DFT results

With r²SCAN+rVV10, we obtain for a Mo₅Ge₃ (101)/Ta₂O₅ (100) junction (remark: this method failed a lab check: work of separation) a separation work of 1.60 J/m2.
With r²SCAN+rVV10, we obtain for a MgAg (110)/Ag (110) junction a separation work of 2.01 J/m2, a shortest distance across the interface of 2.67 angstrom and a contact potential difference of -0.14 eV.
Calculations on a MgF₂ (100)/MgCO₃ (101̄4) junction with r²SCAN+rVV10 yield a separation work of 0.744 J/m2, a shortest distance across the interface of 1.98 angstrom and an interface dipole Δ of 0.507 eV.
Calculations on a Cu (110)/Sr₃SiO (100) junction with r²SCAN+rVV10 (remark: this method failed a lab check: work of separation) yield a separation work of 1.37 J/m2.